1. tetragonal DyPd5Ge [P4/mmm]: r²SCAN volume of the conventional unit cell (7 atoms) 116.8 Å³
2. triclinic Ba2SrTaO6 [P1]: GGA-PBEsol unit cell volume (20 atoms) 322.8 Å³
3. rhombohedral Ru2CoAl4 [R-3m]: vdW-DF3-opt1 unit cell volume (hexagonal axes) 298.5 Å³, number of formula units Z 3
4. FeWS2Se2 [C2/m]: rVV10 cell volume (12 atoms) 234.7 Å³
5. cubic Pd3Pb [Pm-3m]: r²SCAN+rVV10 cell volume V 66.57 Å³, number of formula units Z 1
6. rhombohedral HfMoCN [R3m]: GGA-PBE unit cell volume (hexagonal axes) 134.6 Å³, number of atoms in the cell 12
7. tetragonal LaNiO3 [P4/mbm]: GGA-PBEsol (remark: doubtful) unit-cell volume (Z = 2) 109.0 Å³
8. monoclinic Na2CdGe2S6 [Cc]: RPBE (remark: it relaxed far from the starting structure) volume of the unit cell (44 atoms) 1269 Å³
9. tetragonal ZrAgGa2 [P4/mmm]: r²SCAN cell volume V 70.06 Å³, number of atoms in the cell 4, volume per atom 17.51 Å³
10. tetragonal Co20B7 [I4]: r²SCAN cell volume V (Z = 2) 501.7 Å³
11. tetragonal YCuAs2 [P4/nmm]: PET-OMAD-S (machine-learned potential) cell volume V (Z = 2) 144.8 Å³
12. tetragonal Ti2C [I41/amd]: GFN1-xTB (tight binding) unit cell volume (Z = 4) 153.1 Å³
13. cubic Mn [Im-3m]: revPBE (remark: not the ground state) cell volume V 22.41 Å³, number of atoms in the cell 2
14. rock-salt BaSe [Fm-3m]: r²SCAN volume of the conventional unit cell (8 atoms) 293.5 Å³
15. rhombohedral Bi2Te3: vdW-DF-cx volume of the unit cell (hexagonal axes, 15 atoms) 509.1 Å³
16. HfSi5N8 [Pnma]: HSE unit-cell volume (56 atoms) 620.5 Å³